{"compound": "vanadium gallium carbide (V2GaC)", "space_group": "No. 194", "method": "HSE12", "unit cell volume (Z = 2) [Å³]": 91.96}
{"compound": "1T-PdSe2", "space_group": "P-3m1", "method": "rVV10", "unit cell volume [Å³]": 63.16, "number of formula units Z": 1}
{"compound": "chalcopyrite LiGaTe2", "method": "r²SCAN", "cell volume V (16 atoms) [Å³]": 481.0, "volume per atom [Å³]": 30.06}
{"compound": "Cu7In intermetallic", "space_group": "No. 225", "method": "DFT-LDA", "conventional cell volume (Z = 4) [Å³]": 387.8}
{"compound": "gallium aluminum phosphide (GaAl4P5)", "space_group": "No. 8", "method": "GGA-PBEsol", "volume of the conventional unit cell [Å³]": 408.0, "number of atoms in the cell": 20}
{"compound": "InGeTe3", "space_group": "No. 148", "method": "r2SCAN+rVV10", "unit cell volume (hexagonal axes, Z = 6) [Å³]": 954.6, "volume per atom [Å³]": 31.82}
{"compound": "CoCu intermetallic", "space_group": "No. 221", "method": "optB88-vdW", "conventional cell volume [Å³]": 22.75, "number of atoms in the cell": 2}
{"compound": "Mg4Ni3", "space_group": "C2/m", "method": "PET-OMat-S (machine-learned potential)", "volume of the conventional unit cell [Å³]": 227.6, "number of formula units Z": 2}
{"compound": "Hf4Os7As6", "space_group": "Im-3m", "method": "GGA-PBE", "unit cell volume (Z = 2) [Å³]": 550.5}
{"compound": "La2CuAl3 intermetallic", "space_group": "No. 69", "method": "r²SCAN", "unit cell volume [Å³]": 1162, "number of atoms in the cell": 48}
{"compound": "InGaO3", "space_group": "C2/c", "method": "HSE", "conventional cell volume (Z = 8) [Å³]": 493.7}
{"compound": "LuTiAl6 intermetallic", "space_group": "No. 187", "method": "r2SCAN+D3(BJ)", "cell volume [Å³]": 132.2, "number of atoms in the cell": 8}
{"compound": "LaNi4Si2", "space_group": "I4/mcm", "method": "GGA-PBEsol", "unit cell volume [Å³]": 383.6, "number of formula units Z": 4, "volume per atom [Å³]": 13.70}
{"compound": "stibnite Sb2S3", "method": "HSE06+D3", "unit-cell volume [Å³]": 459.4, "number of atoms in the cell": 20}
{"compound": "Cu2Ta4O11", "space_group": "C2/c", "method": "r2SCAN+U", "volume of the conventional unit cell [Å³]": 834.4, "number of formula units Z": 4}
{"compound": "Co2PtNiSi4", "space_group": "Pm", "method": "GFN1-xTB (tight binding)", "remark": "doubtful: it relaxed to a cell whose proportions differ from the given one's by over 8%", "conventional cell volume [Å³]": 109.1, "number of formula units Z": 1}